Computed values

formula & symmetry & theory & result \\
\hline
Ba5Sb2O9Cl2 & R-3m & r2SCAN & conventional cell volume (hexagonal axes) 1124 Å³; number of atoms in the cell 54; volume per atom 20.82 Å³ \\
Li4Ti3O8 & C2 & r2SCAN & volume of the unit cell 278.7 Å³; number of formula units Z 2 \\
WV2C2Si & P63/mmc & HSE06 & conventional cell volume (Z = 2) 130.2 Å³ \\
Cu2WTe4 & I-42m & r2SCAN & unit cell volume (14 atoms) 410.2 Å³ \\